[r²SCAN] Ti₆SiC₄ (space group Cmcm): elastic constant C11 = 403 GPa, elastic constant C12 = 122 GPa, elastic constant C13 = 110 GPa, elastic constant C22 = 378 GPa, elastic constant C23 = 116 GPa, elastic constant C33 = 366 GPa
[r²SCAN+U] BaMn₃Fe₃O₁₁ (space group Cmcm): elastic constant C44 = 85.4 GPa, elastic constant C55 = 77.4 GPa, elastic constant C66 = 91.9 GPa
[r²SCAN] Ca2Au2Al6Si3 (space group I4mm): elastic constant C11 = 121 GPa, elastic constant C12 = 62.4 GPa, elastic constant C13 = 70.6 GPa, elastic constant C33 = 137 GPa, elastic constant C44 = 45.3 GPa, elastic constant C66 = 33.8 GPa
[r²SCAN] η-Ti₃NiAl₂O: elastic constant C11 = 346 GPa, elastic constant C12 = 81.5 GPa, elastic constant C44 = 128 GPa